Within r2SCAN+SOC, SrRhAs (P63/mmc) is found to have a density of states within about 0.4 eV of the Fermi level of 0.763 states/eV per atom.

Within LDA, Fe12CoNiPt2 (I4/mmm) is found to have a density of states within about 0.4 eV of the Fermi level of 0.918 states/eV per atom, a spin polarisation near the Fermi level of -49.65 % and a largest spin moment on one atom of 2.730 μB.

Bi substituting for Si in Sr3Pd7Si2 (C2/m) (1 in 6) was studied in PBEsol, where its density of states within about 0.4 eV of the Fermi level equals 0.400 states/eV per atom.

Within MS1, Y3Ru2Cd (P4/mmm) (remark: doubtful: the average over energy may be far from the value at the Fermi level itself, and can even change the other way) is found to have a density of states within about 0.4 eV of the Fermi level of 0.564 states/eV per atom.

IrIn2 (Fddd) (under uniaxial strain of -0.75% in the [100] direction) was studied in PBEsol, where its density of states within about 0.4 eV of the Fermi level equals 0.529 states/eV per atom, its energy relative to the unstrained cell equals 0.516 meV/atom and its uniaxial stress, positive in tension equals -1.032 GPa.

In substituting for Mg (site 2 of 2) in SrMg2Pt (R3m) (25% In) was studied in HSE06, where its density of states within about 0.4 eV of the Fermi level equals 0.454 states/eV per atom.

Within rev-vdW-DF2, Ta5S8 (C2/m) (at 4.5 GPa) is found to have a density of states within about 0.4 eV of the Fermi level of 0.343 states/eV per atom.

A neutral Ag vacancy in Ag3Zn3In (P63/m) (28-atom cell) was studied in HSE06, where its density of states within about 0.4 eV of the Fermi level equals 0.233 states/eV per atom.

Within PBEsol, GeSe2 (Pa-3) (remark: doubtful) is found to have a density of states within about 0.4 eV of the Fermi level of 0.372 states/eV per atom.

Within r2SCAN, a neutral palladium vacancy in MgZrPd2 (P4/mmm) (32-site supercell) is found to have a density of states within about 0.4 eV of the Fermi level of 0.691 states/eV per atom.

AlAu (P-6m2) (superlattice with 3/3 periodicity) was studied in MS2, where its density of states within about 0.4 eV of the Fermi level equals 0.331 states/eV per atom.

Within r2SCAN, W2Rh9Ga (P4/mmm) is found to have a density of states within about 0.4 eV of the Fermi level of 0.639 states/eV per atom.

Within r2SCAN, Ga7NAs6 (R3m) (on the lattice of Ga7NP6) is found to have a density of states within about 0.4 eV of the Fermi level of 0.039 states/eV per atom.

Within PBEsol, Sr3LaTa2Fe2O12 (P1) (ISPIN = 1) is found to have a density of states within about 0.4 eV of the Fermi level of 0.482 states/eV per atom and an energy relative to the ferromagnetic start of 247.5 meV per Fe atom.

SrMgNiGa (R3m) was studied in HISS, where its density of states within about 0.4 eV of the Fermi level equals 0.461 states/eV per atom.

A cadmium atom occupying a magnesium lattice site in MgPd4In3 (I4/mmm) (substitution level 1/4) was studied in PBEsol, where its density of states within about 0.4 eV of the Fermi level equals 0.347 states/eV per atom.

Within PBEsol, Pu3Sn (P4mm) (+1.5% biaxial strain parallel to (100), zero out-of-plane strain) is found to have a density of states within about 0.4 eV of the Fermi level of 3.397 states/eV per atom and a mean in-plane stress, positive in tension of 2.010 GPa.

Within PBEsol, Cu8SnSi (P4/m) (remark: doubtful) is found to have a density of states within about 0.4 eV of the Fermi level of 0.259 states/eV per atom.

Within PBEsol, Au2AgIn (Pmmn) is found to have a density of states within about 0.4 eV of the Fermi level of 0.310 states/eV per atom.

Within HSE06, WTe3Se8 (R-3m) (pressure: 1 GPa) (remark: doubtful) is found to have a density of states within about 0.4 eV of the Fermi level of 0.298 states/eV per atom.

Within r2SCAN, a neutral lanthanum-on-potassium antisite defect in KLaFe2O6 (P4/mmm) (40-site supercell) is found to have a density of states within about 0.4 eV of the Fermi level of 0.228 states/eV per atom, a spin polarisation near the Fermi level of -5.83 % and a largest spin moment on one atom of 3.411 μB.

MgHfNiPd (Cmm2) was studied in optB88-vdW, where its density of states within about 0.4 eV of the Fermi level equals 0.600 states/eV per atom.

Within HSE03, V9Ti2Re (Cmmm) (+3% biaxial strain in the (010) plane, other dimensions held) is found to have a density of states within about 0.4 eV of the Fermi level of 1.188 states/eV per atom.

B20 NiSi (P2_13) was studied in BLYP, where its density of states within about 0.4 eV of the Fermi level equals 0.422 states/eV per atom.